Calculated properties

barium scandium tantalum oxide (Ba3ScTa2O9) (P-3m1, No. 164) was studied in r2SCAN, where its elastic constant C11 equals 298 GPa, its elastic constant C12 equals 102 GPa, its elastic constant C13 equals 109 GPa, its elastic constant C33 equals 294 GPa, its elastic constant C44 equals 104 GPa and its elastic constant C14 equals -8.9 GPa. Tb3InS6 (Pnnm) was studied in r2SCAN, where its atomic volume equals 22 Å3/atom. ordered HgS0.8Se0.2 (I4/mmm, No. 139) was studied in LDA, where its ΔH_f equals -0.1 eV/atom. Within r2SCAN+U and HSE06, sidorenkite (Na3Mn(CO3)(PO4)) is found to have a static ε_r of 7. Within r2SCAN, Y3RuPt2 (P4/mmm) is found to have an interband contribution to ε_2 at 3 eV of 7.3 and an interband contribution to ε_2 at 5 eV of 9.5. Within r2SCAN, calcium magnesium copper germanide (CaMgCu2Ge2) (P-3m1, No. 164) is found to have a CIELAB lightness L* of 66, a redness (a*) of -1, a b* coordinate in CIELAB colour space of -7 and a chroma (C*_ab) of 7. In0.125Ga0.875As/In0.0625Al0.3125Ga0.625As0.8125Sb0.1875 on In0.125Al0.875As(001) was studied in HSE06 + SOC, where its band offset CBM(In0.0625Al0.3125Ga0.625As0.8125Sb0.1875) − CBM(In0.125Ga0.875As) equals 0.394 eV, its band offset VBM(In0.125Ga0.875As) − VBM(In0.0625Al0.3125Ga0.625As0.8125Sb0.1875) equals -0.0729 eV, its computed energy gap of In0.125Ga0.875As equals 1.02 eV and its computed energy gap of In0.0625Al0.3125Ga0.625As0.8125Sb0.1875 equals 1.34 eV. Within r2SCAN, BaLa(BO3)2 (R-3, No. 148) is found to have a bulk elastic modulus of 74 GPa. Within r2SCAN, a (1 0 1)-oriented surface of copper iron sulfide (Cu3FeS4) (I-42m, No. 121) (terminated by half a layer of Cu over S, Cu, S and Fe) is found to have a γ_surf of 0.6 J m⁻². Within HSE06 + SOC, electrons in HfZrTiNi3PdAs4 (Pm) is found to have a maximum PF/τ at 300 K of 6.9 ×10¹⁰ W/(m K² s), a maximum PF/τ at 600 K of 16 ×10¹⁰ W/(m K² s) and a maximum PF/τ at 900 K of 16 ×10¹⁰ W/(m K² s). lutetium tantalum oxide (LuTaO4) (P2/c, No. 13) (uniaxial strain ε = +2.4% along [010]) was studied in r2SCAN, where its lowest optical phonon frequency at Γ (imaginary shown as negative) equals 64.77 1/cm. Within r2SCAN + SOC, MgNbRuGa (F-43m) is found to have a hole-band spin splitting of 0.00 meV, a spin splitting of the conduction band of 0.00 meV and a spin-splitting coefficient α_CB of 0.07 eV Å. BaSb2O6 (P-31m, No. 162) was studied in r2SCAN, where its fixed-lattice dE_VBM/dT at 300 K equals 0.62 meV/K, its fixed-lattice zero-point renormalisation of the valence band edge equals 328 meV and its electron–phonon renormalisation of the valence band maximum at 300 K with fixed lattice parameters equals 444 meV. barium yttrium telluride (BaY2Te4) (Pnma, No. 62) was studied in r2SCAN, where its computed E_g equals 1.2 eV. Within r2SCAN+rVV10, indium bromide (InBr3) (C2/m, No. 12) is found to have a vibrational Helmholtz energy A_vib at 50 K of 20 meV atom⁻¹, a vibrational Helmholtz energy A_vib at 100 K of 12 meV atom⁻¹, a vibrational Helmholtz energy A_vib at 200 K of -17 meV atom⁻¹, a vibrational Helmholtz energy A_vib at 298 K of -57 meV atom⁻¹, a vibrational Helmholtz energy A_vib at 600 K of -225 meV atom⁻¹ and a vibrational Helmholtz energy A_vib at 1000 K of -507 meV atom⁻¹. A (1 0 1)-oriented surface of vanadium rhenium boride (VRe4B3) (I4/mcm, No. 140) was studied in r2SCAN, where its γ_surf equals 2.9 J m⁻².